First-principles data

With r2SCAN, we obtain for orthorhombic SrP8N14 (space group #63) (600 K) a lattice thermal conductivity within one 100 nm grain (a) of 9.6 W/(m K), a lattice thermal conductivity within one 100 nm grain (b) of 11 W/(m K) and a lattice thermal conductivity within one 100 nm grain (c) of 2.1 W/(m K).

Calculations on CaAl2S4 (space group Cccm) (at 300 K) with r2SCAN yield a lattice thermal conductivity within one 100 nm grain (a) of 5.0 W/(m K), a lattice thermal conductivity within one 100 nm grain (b) of 1.7 W/(m K) and a lattice thermal conductivity within one 100 nm grain (c) of 1.4 W/(m K).

With r2SCAN, we obtain for Sr2PtH6 (space group Cmce) (at 300 K) a lattice thermal conductivity within one 100 nm grain (a) of 1.5 W/(m K), a lattice thermal conductivity within one 100 nm grain (b) of 1.9 W/(m K) and a lattice thermal conductivity within one 100 nm grain (c) of 2.0 W/(m K).

Calculations on CoMn2Ti2S8 (space group C2/m) (at 300 K) with r2SCAN (remark: metallic, and in good metals electrons carry most of the heat; the lattice part leaves out scattering by electrons, so may be too high) yield a lattice thermal conductivity within one 100 nm grain (a) of 1.4 W/(m K), a lattice thermal conductivity within one 100 nm grain (b) of 3.2 W/(m K) and a lattice thermal conductivity within one 100 nm grain (c) of 1.7 W/(m K).

With r2SCAN+rVV10, we obtain for Ca2LaInSe4 (space group P2/m) (at 300 K) (remark: These force constants put the top of the spectrum at 230 cm⁻¹, where frozen waves give 243, so the fit is doubtful) a lattice thermal conductivity within one 100 nm grain (a) of 1.6 W/(m K), a lattice thermal conductivity within one 100 nm grain (b) of 1.8 W/(m K) and a lattice thermal conductivity within one 100 nm grain (c) of 1.4 W/(m K).

Calculations on NiAs-type MgSe (600 K) with r2SCAN yield a lattice thermal conductivity within one 100 nm grain (a) of 1.9 W/(m K), a lattice thermal conductivity within one 100 nm grain (b) of 1.9 W/(m K) and a lattice thermal conductivity within one 100 nm grain (c) of 2.5 W/(m K).

Calculations on SrZnAsO (space group P-3m1) (at 600 K) with r2SCAN yield a lattice thermal conductivity within one 100 nm grain (a) of 3.2 W/(m K), a lattice thermal conductivity within one 100 nm grain (b) of 3.2 W/(m K) and a lattice thermal conductivity within one 100 nm grain (c) of 1.7 W/(m K).

With r2SCAN+rVV10, we obtain for BaGeP2 (space group I-42d) (at 300 K) a lattice thermal conductivity within one 100 nm grain (a) of 1.4 W/(m K), a lattice thermal conductivity within one 100 nm grain (b) of 1.4 W/(m K) and a lattice thermal conductivity within one 100 nm grain (c) of 0.89 W/(m K).

Calculations on rhombohedral Al2(SeO4)3 (space group #148) (600 K) with r2SCAN yield a lattice thermal conductivity within one 100 nm grain (a) of 1.6 W/(m K), a lattice thermal conductivity within one 100 nm grain (b) of 1.6 W/(m K) and a lattice thermal conductivity within one 100 nm grain (c) of 1.3 W/(m K).

With r2SCAN, we obtain for rhombohedral Rb2Hf3OF12 (space group #166) (600 K) a lattice thermal conductivity within one 100 nm grain (a) of 0.97 W/(m K), a lattice thermal conductivity within one 100 nm grain (b) of 0.97 W/(m K) and a lattice thermal conductivity within one 100 nm grain (c) of 0.56 W/(m K).

Calculations on x-Ca2SiO4 (space group #14) (300 K) with r2SCAN yield a lattice thermal conductivity within one 100 nm grain (a) of 1.3 W/(m K), a lattice thermal conductivity within one 100 nm grain (b) of 1.2 W/(m K) and a lattice thermal conductivity within one 100 nm grain (c) of 1.2 W/(m K).

Calculations on orthorhombic LaAuTe2 (space group #57) (300 K) with r2SCAN+rVV10 yield a lattice thermal conductivity within one 100 nm grain (a) of 0.55 W/(m K), a lattice thermal conductivity within one 100 nm grain (b) of 1.1 W/(m K) and a lattice thermal conductivity within one 100 nm grain (c) of 1.2 W/(m K).

Calculations on tetragonal Ba2Sr2BiSbO (space group #107) (300 K) with r2SCAN+rVV10 yield a lattice thermal conductivity within one 100 nm grain (a) of 1.5 W/(m K), a lattice thermal conductivity within one 100 nm grain (b) of 1.5 W/(m K) and a lattice thermal conductivity within one 100 nm grain (c) of 0.53 W/(m K).

Calculations on MgFeF5 (space group P21/c) (at 300 K) with r2SCAN+U yield a lattice thermal conductivity within one 100 nm grain (a) of 2.1 W/(m K), a lattice thermal conductivity within one 100 nm grain (b) of 2.4 W/(m K) and a lattice thermal conductivity within one 100 nm grain (c) of 1.9 W/(m K).

Calculations on tetragonal FeCr2O4 (300 K) with r2SCAN+U yield a lattice thermal conductivity within one 100 nm grain (a) of 9.9 W/(m K), a lattice thermal conductivity within one 100 nm grain (b) of 9.9 W/(m K) and a lattice thermal conductivity within one 100 nm grain (c) of 9.5 W/(m K).

Calculations on Bi2NiMnO6 (space group C2/c) (at 600 K) with r2SCAN+U yield a lattice thermal conductivity within one 100 nm grain (a) of 1.4 W/(m K), a lattice thermal conductivity within one 100 nm grain (b) of 1.4 W/(m K) and a lattice thermal conductivity within one 100 nm grain (c) of 1.4 W/(m K).